First-principles data

Compound  Space group  Functional  Remark  Result
GeSn10C  P3m1  rVV10  -  unit cell volume 395.8 Å³; number of atoms in the cell 12; volume per atom 32.99 Å³
YLaCa2  P4mm  PET-OMat-S (machine-learned potential)  -  unit cell volume (4 atoms) 153.1 Å³
monazite-type CaSO4  P21/c  r²SCAN+rVV10  -  unit cell volume (24 atoms) 280.1 Å³; volume per atom 11.67 Å³
Mo2GdTlO8  P-3m1  r2SCAN  -  unit cell volume (12 atoms) 237.6 Å³
CaLa4Zn5  P4/mmm  r2SCAN  -  unit cell volume (10 atoms) 260.9 Å³
Al2Zn4CuLiO8  Pm  r2SCAN  -  unit cell volume (Z = 1) 178.9 Å³
Ga2Pd2HfLa  P-3m1  MACE-MPA-0 (machine-learned potential)  -  unit cell volume (6 atoms) 121.8 Å³
Ga3AsSb2  P3m1  LDA  -  unit cell volume (6 atoms) 155.7 Å³; volume per atom 25.95 Å³
langasite-type strontium tantalum gallium silicate  -  HSE06  -  unit cell volume (Z = 1) 305.0 Å³; volume per atom 13.26 Å³
Al2Ga  P-3m1  SevenNet-l3i5 (machine-learned potential)  doubtful: it relaxed to a cell whose proportions differ from the given one's by over 8%  unit cell volume 51.82 Å³; number of atoms in the cell 3
Au2TaNb2  I4/mmm  HSE06  -  unit cell volume (Z = 2) 175.5 Å³
PbLiSb  F-43m  vdW-DF3-opt2  -  unit cell volume (12 atoms) 375.4 Å³
CrLaOTe2  Pnma  r2SCAN  -  unit cell volume 463.2 Å³; number of formula units Z 4
SrPt5  P6/mmm  PBE  -  unit cell volume 114.7 Å³; number of formula units Z 1
AlGa2NAs2  I-4m2  r2SCAN  -  unit cell volume 222.4 Å³; number of formula units Z 2
Ti3GaN2  P63/mmc  HSE06  -  unit cell volume 139.1 Å³; number of formula units Z 2
Zr5HfSe6  P-62m  SevenNet-0 (machine-learned potential)  -  unit cell volume (12 atoms) 279.5 Å³
AgBSe2  C2/m  r²SCAN+D3(BJ)  -  unit cell volume 318.1 Å³; number of atoms in the cell 16
orthorhombic calcium titanium trioxide  -  HSE06  -  unit cell volume (Z = 4) 221.4 Å³
InSc2Mg  C2/m  BEEF-vdW  -  unit cell volume 182.0 Å³; number of atoms in the cell 8
bismuth scandium oxide  R3c  SevenNet-0 (machine-learned potential)  -  unit cell volume (hexagonal axes) 422.0 Å³; number of formula units Z 6
CoZnO2  Cm  rigid-ion Morse (force field)  -  unit cell volume (24 atoms) 283.2 Å³; volume per atom 11.80 Å³
TiNb2RuN2  Imm2  PBEsol  -  unit cell volume (12 atoms) 145.9 Å³; volume per atom 12.16 Å³
Cd3TeSe2  Cmc21  MACE-MPA-0 (machine-learned potential)  -  unit cell volume (24 atoms) 776.1 Å³
cubic Laves phase Fe2Y  -  MS2  -  unit cell volume (24 atoms) 379.2 Å³; volume per atom 15.80 Å³
Zn2Mg5O7  C2/m  rigid-ion Morse (force field)  -  unit cell volume 262.9 Å³; number of formula units Z 2; volume per atom 9.390 Å³
Ti2Fe4SnC  P4/mmm  PBEsol  -  unit cell volume (8 atoms) 91.52 Å³; volume per atom 11.44 Å³
TcRbCs2O4  I-42m  SG4  -  unit cell volume (Z = 2) 376.3 Å³; volume per atom 23.52 Å³
PrB2  P6/mmm  PBE  -  unit cell volume 40.83 Å³; number of atoms in the cell 3
PaScLi2S4  P2/m  r2SCAN  -  unit cell volume (Z = 1) 154.6 Å³
YMg5  P2/m  r2SCAN  -  unit cell volume (6 atoms) 146.6 Å³; volume per atom 24.43 Å³
W5Ti3  I-4m2  PBEsol  -  unit cell volume 249.4 Å³; number of formula units Z 2; volume per atom 15.59 Å³